According to r²SCAN, AcCoH6 (R-3m) has an energy above the convex hull of 0.0 meV per atom, an atomization energy per atom of 3.27 eV per atom, a D_calc of 6.54 g/cm^3 and a DFT+SOC formation energy of -0.489 eV per atom.
According to r²SCAN, FeNaSe3Ta (P21/m) has an energy above the convex hull of 10 meV per atom, an atomization energy per atom of 4.45 eV per atom, a D_calc of 6.62 g/cm^3 and a DFT+SOC formation energy of -0.895 eV per atom.
According to r2SCAN+rVV10, C14H10Cu2N6O (Pc) has an energy above the convex hull of 274 meV per atom, an atomization energy per atom of 5.15 eV per atom and a D_calc of 1.77 g/cm^3.
At the r2SCAN+rVV10 level, Cs5AsSe4F2 (Amm2) shows an energy above the convex hull of 87 meV per atom, an atomization energy per atom of 3.20 eV per atom and a D_calc of 3.98 g/cm^3.
According to r2SCAN+rVV10, C8H10N4NiO6 (P21/c) has an energy above the convex hull of 123 meV per atom, an atomization energy per atom of 4.92 eV per atom and a D_calc of 1.95 g/cm^3.
At the r2SCAN+U level, Ba2La2Mn4O11 (Cmmm) shows an energy above the convex hull of 0.0 meV per atom and a D_calc of 6.40 g/cm^3.
According to r²SCAN, CaCuFS (P4/nmm) has an energy above the convex hull of 3 meV per atom, an atomization energy per atom of 4.74 eV per atom and a D_calc of 4.28 g/cm^3.
When CNSTl (Pbcm) is measured, the density is 4.956 g/cm³ (293 K) and the formation enthalpy is 28 kJ/mol (298 K). According to r²SCAN, CNSTl (Pbcm) has an energy above the convex hull of 165 meV per atom, an atomization energy per atom of 4.37 eV per atom, a D_calc of 5.02 g/cm^3 and a DFT+SOC formation energy of 0.038 eV per atom.
According to r2SCAN+U, RbFeF4 (P4/mmm) has an energy above the convex hull of 18 meV per atom and a D_calc of 3.71 g/cm^3.
According to r2SCAN+U, F7Sr2Ti (P21/c) has an energy above the convex hull of 0.0 meV per atom and a D_calc of 4.41 g/cm^3.
At the r2SCAN+U level, F17Mn12O7 (P1) shows an energy above the convex hull of 41 meV per atom and a D_calc of 4.33 g/cm^3.
According to r2SCAN+U, FeLi4O4 (P-1) has an energy above the convex hull of 64 meV per atom and a D_calc of 2.79 g/cm^3.
According to r²SCAN, H4LaRh (Immm) has an energy above the convex hull of 0.0 meV per atom, an atomization energy per atom of 3.73 eV per atom and a D_calc of 6.19 g/cm^3.
Experimentally, CsDyS4Si (orthorhombic) has a density of 4.012 g/cm³ (X-ray density). At the r2SCAN+rVV10 level, CsDyS4Si (P212121) (remark: 4f levels left out) shows an energy above the convex hull of 0.0 meV per atom and a D_calc of 4.07 g/cm^3.
According to r2SCAN+rVV10, C16H16ClN3O4 (P-1) has an energy above the convex hull of 282 meV per atom, an atomization energy per atom of 4.90 eV per atom and a D_calc of 1.52 g/cm^3.
According to r2SCAN+rVV10, Cl4Cs3Rb (Cmmm) has an energy above the convex hull of 36 meV per atom, an atomization energy per atom of 3.34 eV per atom and a D_calc of 3.26 g/cm^3.